Computed values

[r²SCAN+rVV10 with HSE06 band edges] tetragonal MgF2(100)/cubic GaP(110) heterostructure: valence band offset of MgF2 with respect to GaP = -6.07 eV, conduction band offset of MgF2 with respect to GaP = 1.35 eV
[r²SCAN+rVV10 with HSE06 band edges] F-43m CdSe(110) on I4/mmm Bi2O2Te(103): valence band offset of CdSe with respect to Bi2O2Te = -0.749 eV, conduction band offset of CdSe with respect to Bi2O2Te = 0.440 eV
[r²SCAN+rVV10 with HSE06 band edges] Pnma SrCaSi(001) on C2/c Nb2O5(100): valence band offset of SrCaSi with respect to Nb2O5 = 3.56 eV, conduction band offset of SrCaSi with respect to Nb2O5 = 0.29 eV
[r²SCAN+rVV10 with HSE06 band edges] trigonal Ba5Nb4O15(0001)/orthorhombic Ag2SeO4(001) heterostructure: valence band offset of Ba5Nb4O15 with respect to Ag2SeO4 = -2.41 eV, conduction band offset of Ba5Nb4O15 with respect to Ag2SeO4 = -0.34 eV
[HSE] cubic ZnTe(110)/tetragonal AlInAs2(100) [zincblende (110)] heterostructure (remark: not checked against measurements): valence band offset of ZnTe with respect to AlInAs2 = 0.00 eV, conduction band offset of ZnTe with respect to AlInAs2 = 0.62 eV
[r²SCAN+rVV10 with HSE06 band edges] orthorhombic Sr3GeO(010)/trigonal SiO2(01-11) heterostructure, lattice match 2: valence band offset of Sr3GeO with respect to SiO2 = 6.62 eV, conduction band offset of Sr3GeO with respect to SiO2 = -0.586 eV
[r²SCAN+rVV10 with HSE06 band edges] tetragonal AlGaAs2(100) [zincblende (110)]/tetragonal Cu2ZnSiTe4(001) heterostructure: valence band offset of AlGaAs2 with respect to Cu2ZnSiTe4 = -0.76 eV, conduction band offset of AlGaAs2 with respect to Cu2ZnSiTe4 = 0.12 eV
[r²SCAN+rVV10 with HSE06 band edges] tetragonal AlGaAs2(001) [zincblende (100)]/orthorhombic BaTiO3(100) heterostructure, lattice match 2: valence band offset of AlGaAs2 with respect to BaTiO3 = 2.57 eV, conduction band offset of AlGaAs2 with respect to BaTiO3 = 0.808 eV
[r²SCAN+rVV10 with HSE06 band edges] F-43m NbFeSb(100) on F-43m GaAs(100), fit 2: valence band offset of NbFeSb with respect to GaAs = -0.112 eV, conduction band offset of NbFeSb with respect to GaAs = -0.162 eV
[r²SCAN+rVV10 with HSE06 band edges] cubic BN(110)/tetragonal CdGeAs2(101) heterostructure: valence band offset of BN with respect to CdGeAs2 = -2.52 eV, conduction band offset of BN with respect to CdGeAs2 = 2.82 eV
[r²SCAN+rVV10 with HSE06 band edges] P4/nmm WO3(001) on I41/a SrZnF4(001): valence band offset of WO3 with respect to SrZnF4 = 1.54 eV, conduction band offset of WO3 with respect to SrZnF4 = -4.45 eV
[r²SCAN+rVV10 with HSE06 band edges] cubic RbAu(110)/trigonal BeF2(10-11) heterostructure: valence band offset of RbAu with respect to BeF2 = 8.23 eV, conduction band offset of RbAu with respect to BeF2 = -2.66 eV